DFT results

formula, space group, functional, result
ZnW, P2_1/m, AM05, cell volume V (4 atoms) 57.91 Å³; volume per atom 14.48 Å³
PtB, P6_3/mmc, r2SCAN, cell volume 44.00 Å³; number of formula units Z 2
BiScMg, P4/nmm, vdW-DF2, cell volume V (Z = 2) 167.2 Å³
AgLaOS, P3m1, PBE, volume of the unit cell (Z = 1) 89.44 Å³; volume per atom 22.36 Å³
IrAcP, P2_13, r2SCAN, unit cell volume 265.7 Å³; number of formula units Z 4; volume per atom 22.14 Å³
Be4RbSb3, R-3m, r2SCAN, "unit cell volume (hexagonal axes, Z = 3) 542.6 Å³"
TaTi, P4/nmm, SevenNet-l3i5 (machine-learned potential), volume of the unit cell (Z = 2) 70.85 Å³
AlAg5O2, P-3m1, r2SCAN, unit cell volume 113.0 Å³; number of atoms in the cell 8
ZnV5, Cmmm, PBEsol, unit cell volume (12 atoms) 156.0 Å³
VAl3Ac4O12, Im-3m, r2SCAN+U, conventional cell volume (40 atoms) 471.6 Å³
InSc2Hf6, Immm, r2SCAN, unit cell volume (Z = 2) 402.9 Å³
Ag3Ba2Se2P2, I4/mmm, PBEsol, volume of the conventional unit cell (18 atoms) 442.7 Å³
EuBiW2O9, Pnma, HSEsol, conventional cell volume (52 atoms) 711.9 Å³; volume per atom 13.69 Å³
Ca2Bi12Se21, R-3, r2SCAN+rVV10, unit-cell volume (hexagonal axes) 3007 Å³; number of atoms in the cell 105
Zn14Ir3Ca2, R-3m, r2SCAN, "unit-cell volume (hexagonal axes, Z = 3) 905.7 Å³"
YIn3N4, Cmmm, MACE-MPA-0 (machine-learned potential), unit cell volume (Z = 2) 215.7 Å³; volume per atom 13.48 Å³
Pb4SnS2Se3, Imm2, r2SCAN, unit-cell volume (20 atoms) 559.0 Å³
Ca2PF, R-3m, r2SCAN, unit cell volume (hexagonal axes) 250.4 Å³; number of formula units Z 3
C5H12F5N2P, Cc, r2SCAN+rVV10, volume of the conventional unit cell 835.0 Å³; number of atoms in the cell 100
ceria (CeO2), Fm-3m, PET-OMat-S+D3(BJ) (machine-learned potential), conventional cell volume (Z = 4) 160.3 Å³
Y3N, P-3m1, r2SCAN, volume of the unit cell 1133 Å³; number of formula units Z 12; volume per atom 23.61 Å³
MoLiS2, P-1, r2SCAN, unit cell volume (16 atoms) 246.7 Å³
CaRbSb, P4/nmm, rev-vdW-DF2, unit-cell volume (6 atoms) 240.0 Å³; volume per atom 40.00 Å³
HgGe2Bi2, I4_1/amd, r2SCAN+rVV10, unit cell volume 643.2 Å³; number of formula units Z 4; volume per atom 32.16 Å³
CaH4Se2Br2, C2/m, AM05, volume of the conventional unit cell (Z = 2) 443.5 Å³
CuIn2PSe2, I-4m2, LDA, unit cell volume 288.9 Å³; number of formula units Z 2
NiAs-type CrSb, -, PBE, volume of the unit cell 81.87 Å³; number of atoms in the cell 4
Pd11Hf9, I4/m, MACE-MPA-0 (machine-learned potential), conventional cell volume (Z = 2) 726.1 Å³
Co3Rh, Cmmm, PBE, unit cell volume (16 atoms) 190.1 Å³
Mg4IrCuIn2, P-6m2, PBEsol, cell volume (Z = 1) 152.9 Å³
Nb3HfP4, Pm-3m, PET-OMAD-S (machine-learned potential), volume of the conventional unit cell (8 atoms) 130.1 Å³
CoMoSi, Pnma, r2SCAN, unit cell volume 149.4 Å³; number of formula units Z 4; volume per atom 12.45 Å³